DFT results

Task: estimate the r2SCAN meta-GGA result for Pd₂Cu₂Ag₂Au (space group C2/m, no. 12).
Answer: 4d-projected electron count per Pd site in the occupied bands 9.5, DOS-weighted average of E − EF over occupied Pd 4d states -2.39 eV, 3d-projected electron count per Cu site in the occupied bands 9.8, DOS-weighted average of E − EF over occupied Cu 3d states -2.31 eV, 4d-projected electron count per Ag site in the occupied bands 9.8 and DOS-weighted average of E − EF over occupied Ag 4d states -4.72 eV